Computed values

- tetragonal CaLa₂YIr (P4/mmm): r2SCAN energy width ΔE of the hyperbolic window 0.00 eV, mean ε2 over 800–2500 nm (interband only, no Drude term) 30
- Rh5CuZn2B2 (P4/mbm): r2SCAN energy width ΔE of the hyperbolic window 0.00 eV, mean ε2 over 800–2500 nm (interband only, no Drude term) 36
- monoclinic Y₄Ni₂In₅ (P2/m): r2SCAN energy width ΔE of the hyperbolic window 0.00 eV, mean ε2 over 800–2500 nm (interband only, no Drude term) 37
- YAgGa (C2/m): r2SCAN energy width ΔE of the hyperbolic window 0.00 eV, mean ε2 over 800–2500 nm (interband only, no Drude term) 35
- monoclinic Cu₈Al₂Si (C2/m): r2SCAN energy width ΔE of the hyperbolic window 0.00 eV, mean ε2 over 800–2500 nm (interband only, no Drude term) 30
- Mg8PdSi2 (C2/m): r2SCAN energy width ΔE of the hyperbolic window 0.00 eV, mean ε2 over 800–2500 nm (interband only, no Drude term) 39
- tetragonal Mg₅Pd₂ZnIn₂ (P4/mbm): r2SCAN energy width ΔE of the hyperbolic window 0.00 eV, mean ε2 over 800–2500 nm (interband only, no Drude term) 68
- orthorhombic NiPt₂Zn₈ (Immm): r2SCAN energy width ΔE of the hyperbolic window 0.00 eV, mean ε2 over 800–2500 nm (interband only, no Drude term) 39